Calculated properties

At the rev-vdW-DF2 level, 1T-GeS2 in P-3m1 shows an energy relative to the P3121 structure of 7.03 meV/atom.